Compound	Space group	Method	T$_{c}$ (anisotropic Eliashberg, r2SCAN) [K]
PdCaH$_{2}$	P4/mmm	anisotropic Eliashberg theory in r2SCAN	1.3
Nb$_{2}$AcK$_{2}$O$_{7}$	I4/mmm	anisotropic Eliashberg theory in r2SCAN	0.0